{"compound": "SnIn3Ni4Cu8", "space_group": "I4mm", "method": "PET-OMat-S (machine-learned potential)", "cell volume V (Z = 2) [Å³]": 442.2, "volume per atom [Å³]": 13.82}
{"compound": "barium tellurite", "space_group": "P2_1/m", "method": "r2SCAN+rVV10", "cell volume V (Z = 2) [Å³]": 183.2}
{"compound": "MgTl2Po2", "space_group": "Ibam", "method": "r2SCAN+rVV10", "cell volume V [Å³]": 719.4, "number of formula units Z": 4}
{"compound": "manganese(IV) oxide", "space_group": "I4_1/amd", "method": "DFT-PBEsol", "remark": "not the ground state", "cell volume V [Å³]": 122.5, "number of atoms in the cell": 12}
{"compound": "Zn2SeTe", "space_group": "P3m1", "method": "DFT (LDA)", "cell volume V [Å³]": 97.05, "number of formula units Z": 1}
{"compound": "AgNi3", "space_group": "Pmm2", "method": "WC", "cell volume V (4 atoms) [Å³]": 48.70}
{"compound": "InFeB2O6", "space_group": "R-3", "method": "PET-OMat-S (machine-learned potential)", "remark": "not the ground state", "cell volume V (hexagonal axes) [Å³]": 301.9, "number of atoms in the cell": 30}
{"compound": "DyCuPb", "space_group": "P63mc", "method": "PET-OMat-S (machine-learned potential)", "cell volume V [Å³]": 135.4, "number of formula units Z": 2}